## orthorhombic InAlS2Se (Cmc2_1, #36)
HSE06+D3 results
conventional cell volume: 471.8 Å³
number of formula units Z: 4

## YHf4C5 (I4/m)
r²SCAN results
conventional cell volume: 262.4 Å³
number of formula units Z: 2

## monoclinic K3Bi3Te2SSe3 (Cm, #8)
HISS results
conventional cell volume: 768.9 Å³
number of atoms in the cell: 24

## tetragonal Ni8In2As (P4/mmm, #123)
GGA-PBE results
conventional cell volume (11 atoms): 143.9 Å³

## tetragonal Ag22Cd14Zn8S9 (P-4m2, #115)
r²SCAN results
conventional cell volume: 1021 Å³
number of atoms in the cell: 53
volume per atom: 19.27 Å³

## trigonal CoPtPd2Si5 (P3m1, #156)
HSEsol+SOC results
conventional cell volume: 133.1 Å³
number of atoms in the cell: 9

## orthorhombic Pb3HfSn2O9 (Cmmm, #65)
MACE-MPA-0 (machine-learned potential) results
conventional cell volume: 423.8 Å³
number of atoms in the cell: 30
volume per atom: 14.13 Å³

## monoclinic CsBi (P2_1/c, #14)
GGA-PBE results
conventional cell volume: 1691 Å³
number of formula units Z: 16

## rhombohedral BiRuO3 (R3c, #161)
GGA-PBE results
conventional cell volume (hexagonal axes): 370.4 Å³
number of formula units Z: 6

## monoclinic Sr2CuSb2O8 (C2/m, #12)
optB88-vdW results
conventional cell volume: 450.1 Å³
number of atoms in the cell: 26

## cubic MnFeCoAs (F-43m, #216)
r²SCAN results
conventional cell volume: 184.2 Å³
number of formula units Z: 4

## rhombohedral CaAgSeCl (R-3m, #166)
MACE-MPA-0+D3(BJ) (machine-learned potential) results
conventional cell volume (hexagonal axes): 579.1 Å³
number of formula units Z: 6

## hexagonal CaZnSn (P6_3mc, #186)
OFR2 results
conventional cell volume (Z = 2): 137.2 Å³

## orthorhombic YTa3O9 (Pmc2_1, #26)
r²SCAN results
conventional cell volume: 684.8 Å³
number of atoms in the cell: 52

## Sr4Zr3O10 (Pbca)
r²SCAN results
conventional cell volume: 988.0 Å³
number of atoms in the cell: 68

## monoclinic NaNpO4 (C2/m, #12)
r²SCAN results
conventional cell volume (Z = 2): 172.7 Å³

## monoclinic diarsenic triselenide (C2/m, #12)
r2SCAN+D3(BJ) results
conventional cell volume: 480.8 Å³
number of atoms in the cell: 20

## monoclinic AlB2N2P (Cm, #8)
rVV10 results
conventional cell volume: 164.8 Å³
number of atoms in the cell: 12

## Gd4B4O11F2 (C2/c)
r²SCAN results
conventional cell volume (Z = 4): 866.0 Å³

## orthorhombic TaMo2BC (Pmc2_1, #26)
GGA-PBEsol results
conventional cell volume: 114.4 Å³
number of atoms in the cell: 10
volume per atom: 11.44 Å³

## tetragonal lead hafnium oxide (P4mm, #99)
r²SCAN results
conventional cell volume: 71.47 Å³
number of formula units Z: 1

## tetragonal Hg4S2SeTe (P-4m2, #115)
HSE results
conventional cell volume (8 atoms): 232.5 Å³
volume per atom: 29.06 Å³

## orthorhombic ordered Ta0.25Nb0.75Au2 (Immm, #71)
HSE results
conventional cell volume (24 atoms): 410.0 Å³
volume per atom: 17.08 Å³

## tetragonal NaInS2 (I-42d, #122)
GGA-PBEsol results
conventional cell volume: 418.0 Å³
number of formula units Z: 4

## monoclinic Ag3SCl (P2_1, #4)
r²SCAN results
conventional cell volume (10 atoms): 217.0 Å³

## BaGa4Ge3 (P4/mmm)
SG4 results
conventional cell volume (8 atoms): 169.2 Å³

## In6P2AsSb3 (P3m1)
MS1 results
conventional cell volume (12 atoms): 370.9 Å³

## cubic Ir3Ge (Pm-3m, #221)
r²SCAN results
conventional cell volume (Z = 1): 57.21 Å³
volume per atom: 14.30 Å³

## tetragonal ordered MgSe0.8Te0.2 (I4/m, #87)
r²SCAN results
conventional cell volume: 431.8 Å³
number of atoms in the cell: 20

## rhombohedral Hf2GeSeS4 (R-3m, #166)
r²SCAN results
conventional cell volume (hexagonal axes): 1134 Å³
number of atoms in the cell: 48

## W7Mo2Ge (P-4m2)
r²SCAN results
conventional cell volume (40 atoms): 630.8 Å³

## hexagonal HfNbCS (P-6m2, #187)
PET-OMat-S (machine-learned potential) results
conventional cell volume: 115.4 Å³
number of atoms in the cell: 8
volume per atom: 14.42 Å³